At the r2SCAN+rVV10 level, CdI3 (#59) shows a cell volume V (Z = 2) of 338.4 Å³ and a volume per atom of 42.30 Å³.
At the DFT (PBE) level, Ni3RuGeSi3 (#6) shows a cell volume V of 103.7 Å³, a number of atoms in the cell of 8 and a volume per atom of 12.97 Å³.
At the vdW-DF-cx level, CaSeBr (#14) shows a unit cell volume of 300.2 Å³ and a number of atoms in the cell of 12.
At the DFT (PBEsol) level, LaSeO3F (#2) shows a unit cell volume of 229.4 Å³ and a number of atoms in the cell of 12.